When SnGeSi<sub>2</sub>O<sub>8</sub> (C2/m) is calculated with DFT-PBE, the unit cell volume (24 atoms) is 230.7 Å³.

When zinc-blende BeS (F-43m) is calculated with PET-OMat-S (machine-learned potential), the unit cell volume (Z = 4) is 116.0 Å³.

When TiAlN2 (Pmmn) is calculated with MACE-MPA-0 (machine-learned potential), the unit cell volume is 84.54 Å³ and the number of formula units Z is 2.

When ThTi<sub>2</sub>O<sub>6</sub> (thorium titanate) (C2/c) is calculated with hybrid DFT (HSE06), the unit cell volume is 434.5 Å³ and the number of atoms in the cell is 36.

When Ga<sub>6</sub>S<sub>7</sub> (P2<sub>1</sub>/m) is calculated with DFT (r2SCAN), the unit cell volume (26 atoms) is 499.7 Å³ and the volume per atom is 19.22 Å³.

When Ca<sub>6</sub>CuIn<sub>5</sub> (Cmmm) is calculated with DFT (r2SCAN), the unit cell volume (Z = 2) is 656.2 Å³ and the volume per atom is 27.34 Å³.

When HgPdAu<sub>6</sub> (I4/mmm) is calculated with DFT-PBEsol, the unit cell volume is 272.2 Å³ and the number of atoms in the cell is 16.

When Ca<sub>2</sub>Rh<sub>3</sub>Co<sub>2</sub>B<sub>4</sub> (Fmmm) is calculated with DFT (r2SCAN), the unit cell volume is 554.8 Å³ and the number of atoms in the cell is 44.

When Sr<sub>2</sub>TiPd<sub>3</sub>Sb<sub>4</sub> (P-4m2) is calculated with DFT (r2SCAN), the unit cell volume (10 atoms) is 238.5 Å³.

When La4Zn2Ga (R-3m) is calculated with DFT-PBEsol, the unit cell volume (hexagonal axes) is 574.5 Å³ and the number of formula units Z is 3.

When Sn2GeCl8 (P21/c) is calculated with rVV10, the unit cell volume is 577.7 Å³ and the number of formula units Z is 2.

We ran DFT (r2SCAN) on Ti<sub>6</sub>N<sub>7</sub> (Cmmm) and found that its unit cell volume (26 atoms) is 297.4 Å³.

We ran hybrid DFT (HSE06) on Ag16Al7B8AsO32 (I-4) and found that its unit cell volume is 1426 Å³ and its number of formula units Z is 2.

When Sr<sub>4</sub>Zr<sub>3</sub>TiO<sub>12</sub> (P4/mmm) is calculated with hybrid DFT (HSE06), the unit cell volume (20 atoms) is 272.2 Å³.

When La<sub>2</sub>Ir<sub>3</sub>Ga<sub>5</sub> (Ibam) is calculated with DFT (r2SCAN), the unit cell volume (Z = 4) is 758.0 Å³.

We ran DFT (r2SCAN) on Mn5Si3-type Zr<sub>5</sub>Si<sub>3</sub> (P6<sub>3</sub>/mcm) and found that its unit cell volume is 308.6 Å³ and its number of atoms in the cell is 16.

We ran DFT (LDA) on Nd<sub>4</sub>Mg<sub>3</sub>Co<sub>2</sub> (P2/m) and found that its unit cell volume is 211.3 Å³, its number of atoms in the cell is 9 and its volume per atom is 23.48 Å³.

When La<sub>2</sub>GaFeO<sub>6</sub> (R-3) is calculated with r2SCAN+rVV10 (remark: not the ground state), the unit cell volume (hexagonal axes) is 356.5 Å³ and the number of formula units Z is 3.

We ran DFT-PBEsol on Co<sub>3</sub>PtSi<sub>4</sub> (R3) and found that its unit cell volume (hexagonal axes) is 275.3 Å³ and its number of atoms in the cell is 24.

We ran DFT-PBE on CoTiSn (P6<sub>3</sub>/mmc) and found that its unit cell volume (Z = 2) is 94.25 Å³.

When Mg<sub>4</sub>SnSe<sub>2</sub>Te<sub>3</sub> (R3m) is calculated with DFT (r2SCAN), the unit cell volume (hexagonal axes, 30 atoms) is 754.7 Å³.

We ran hybrid DFT (HSE06) on La<sub>5</sub>AgS<sub>8</sub> (I-4) and found that its unit cell volume (Z = 2) is 657.2 Å³ and its volume per atom is 23.47 Å³.

We ran DFT (r2SCAN) on Sc<sub>6</sub>InGaN<sub>8</sub> (R3m) and found that its unit cell volume (hexagonal axes) is 541.5 Å³ and its number of formula units Z is 3.

We ran DFT (r2SCAN) on SrMg5Al2 (Immm) and found that its unit cell volume is 402.9 Å³ and its number of formula units Z is 2.

We ran PET-MAD-S 1.6 (machine-learned potential) on B2 ScAu and found that its unit cell volume is 39.10 Å³, its number of atoms in the cell is 2 and its volume per atom is 19.55 Å³.

When SrWS<sub>4</sub> (I4<sub>1</sub>/a) is calculated with PET-OMAD-S (machine-learned potential), the unit cell volume is 601.6 Å³, the number of atoms in the cell is 24 and the volume per atom is 25.07 Å³.

When HfZnGa5 (P4/mmm) is calculated with DFT (r2SCAN), the unit cell volume (7 atoms) is 121.9 Å³.

We ran DFT (LDA) on MgScPtAu (F-43m) and found that its unit cell volume is 267.7 Å³, its number of formula units Z is 4 and its volume per atom is 16.73 Å³.

We ran DFT (r2SCAN) on ThTi2N4 (Pnma) and found that its unit cell volume (Z = 4) is 383.9 Å³.

We ran DFT (r2SCAN) on La<sub>2</sub>Pt<sub>2</sub>O<sub>7</sub> (Fd-3m) and found that its unit cell volume is 1170 Å³, its number of formula units Z is 8 and its volume per atom is 13.30 Å³.

When PdSiS3 (C2/m) is calculated with DFT (r2SCAN), the unit cell volume (Z = 4) is 510.8 Å³.

We ran r2SCAN+rVV10 on RbNaCdCl<sub>4</sub> (P2<sub>1</sub>/m) and found that its unit cell volume is 402.1 Å³ and its number of formula units Z is 2.